Simulation summary

* IrMoTa2 (#123), using the Ta2MoCo cell parameters: HSE06 hybrid DFT (remark: doubtful: differences from other cells or methods may come from unequal k-meshes, smearings or other settings) lowest Γ-point phonon frequency excluding acoustic modes (imaginary reported as negative) 121.1 cm-1
* PtSe2 on PbI2: r2SCAN+rVV10 with HSE06 band edges (remark: this method failed a lab check: barrier for holes) VBO (PbI2 relative to PtSe2) -0.975 eV